Hf7P3 [P63mc] was studied in PET-OMat-S (machine-learned potential), where its volume of the conventional unit cell (20 atoms) equals 374.1 Å³. Within GFN1-xTB (tight binding), AlB5N6 [Amm2] (remark: doubtful: it relaxed to a cell whose proportions differ from the given one's by over 8%) is found to have a volume of the conventional unit cell (24 atoms) of 262.9 Å³. Ru6Ga5P [Immm] was studied in r2SCAN meta-GGA, where its volume of the conventional unit cell (Z = 2) equals 318.1 Å³. Within r2SCAN meta-GGA, MgMn2(BO3)2 [P21212] is found to have a volume of the conventional unit cell (22 atoms) of 219.3 Å³. Within r²SCAN+D3(BJ), KNaYScSe4 [P2/m] is found to have a volume of the conventional unit cell of 206.3 Å³ and a number of atoms in the cell of 8. Within DFT (PBE), RuNiSi4 [P4/mmm] is found to have a volume of the conventional unit cell (6 atoms) of 85.54 Å³. Within DFT (PBEsol), V3Au2 [I4/mmm] is found to have a volume of the conventional unit cell of 145.2 Å³ and a number of atoms in the cell of 10. Within HSE06 hybrid DFT, AuPbSb [F-43m] is found to have a volume of the conventional unit cell (12 atoms) of 327.3 Å³. LiTlSnBr6 [P-31c] was studied in r²SCAN+rVV10, where its volume of the conventional unit cell (Z = 2) equals 581.8 Å³ and its volume per atom equals 32.32 Å³. Within HISS, YInGaAlN4 [Pm] is found to have a volume of the conventional unit cell of 106.0 Å³ and a number of formula units Z of 1. Within r²SCAN-L, NiCu2Sn2 [P-6m2] is found to have a volume of the conventional unit cell (Z = 1) of 82.76 Å³ and a volume per atom of 16.55 Å³. GaAl4PAs4 [Cm] was studied in PET-OMAD-S (machine-learned potential), where its volume of the conventional unit cell (20 atoms) equals 446.7 Å³. Within r²SCAN+D3(BJ), NaCl-type lanthanum monoxide is found to have a volume of the conventional unit cell (8 atoms) of 134.5 Å³. PdCrO2 [R-3m] was studied in r2SCAN meta-GGA, where its volume of the conventional unit cell (hexagonal axes) equals 133.9 Å³, its number of formula units Z equals 3 and its volume per atom equals 11.16 Å³. WSeTe [P3m1] was studied in r²SCAN+rVV10, where its volume of the conventional unit cell (9 atoms) equals 210.4 Å³. CaCdMg10 [P6/mmm] was studied in DFT-LDA, where its volume of the conventional unit cell equals 288.0 Å³ and its number of formula units Z equals 1.